Calculated properties

The (101) facet of tetragonal GaTh$_{2}$ (space group I4/mcm) (Th termination above Ga) was studied in r²SCAN, where its surface energy equals 1.27 J/m².
Within r²SCAN, the (11-21) facet of hexagonal GaRhHf (space group P-62m) is found to have a surface energy of 1.73 J/m².
The (100) facet of orthorhombic Sn$_{2}$Al$_{2}$La$_{3}$ (space group Immm) (6.6 Å thin film) was studied in HSE (remark: doubtful: it includes the strain energy of another functional's geometry), where its surface energy equals 1.06 J/m².
The (110) facet of orthorhombic Cu$_{2}$Sr$_{3}$Ge$_{3}$ (space group Cmcm) (7.9 Å thin film) was studied in GGA-PBEsol, where its surface energy equals 0.95 J/m².
Within r2SCAN+U, the (001) facet of monoclinic K$_{2}$Mn$_{7}$Fe$_{4}$O$_{22}$H$_{2}$ (space group C2/m) (different surface termination) (remark: may be polar) is found to have a surface energy of 0.97 J/m².
Within r²SCAN, the (110) surface of Cu (space group Fm-3m) (ending in Cu over Cu) is found to have a surface energy of 1.84 J/m². As measured, Cu (Fm-3m) has a mean surface energy of 1.65 J/m².
The (011) facet of monoclinic Ti$_{12}$Sn$_{3}$O$_{32}$N (space group C2) was studied in r²SCAN, where its surface energy equals 0.91 J/m².
Within r²SCAN, the (101) facet of layered perovskite RuSr$_{2}$O$_{4}$ (a half-occupied layer of O termination above Sr) is found to have a surface energy of 1.31 J/m².
Within r²SCAN, the (11-23) facet of rhombohedral AlIn$_{3}$O$_{6}$ (space group R-3) is found to have a surface energy of 1.37 J/m².
Within r²SCAN, the (100) surface of La2Cu2In (space group P4/mbm) (ending in half a plane of In over Cu) is found to have a surface energy of 1.17 J/m².
Within EAM (force field), the (100) facet of monoclinic AuPd$_{5}$ (space group C2/m) (6.8 Å thin film) is found to have a surface energy of 1.40 J/m².
The (001) facet of tetragonal Zr$_{21}$Sc$_{15}$B$_{4}$C$_{36}$ (space group P4mm) was studied in r²SCAN, where its surface energy equals 1.45 J/m².